First-principles data

Formula  Symmetry  Method  S_vib(50 K) [J/(mol K)]  S_vib(100 K) [J/(mol K)]  S_vib(200 K) [J/(mol K)]  S_vib(298 K) [J/(mol K)]  S_vib(600 K) [J/(mol K)]  S_vib(1000 K) [J/(mol K)]
Sr2C3  No. 43  r2SCAN  13.0  40.0  87.5  122.0  194.0  252.5